Computed values

| compound | symmetry | method | bare plasma frequency ωpl [eV] | RMS Fermi velocity [×10⁵ m/s] | electrical resistivity times electron MFP [×10⁻¹⁶ Ω m²] | ħω_p,min [eV] | maximum Drude plasma frequency [eV] | ρλ along the most favorable axis [×10⁻¹⁶ Ω m²] |
|---|---|---|---|---|---|---|---|---|
| Zr2Rh5Si3 | Cmc21 | DFT-r2SCAN | 1.68 | 1.89 | 35.6 | 0.99 | 2.03 | 26.8 |
| Ga2SnBi2 | P4/mbm | r²SCAN+rVV10 | 6.74 | 9.77 | 11.2 | 6.18 | 7.74 | 8.70 |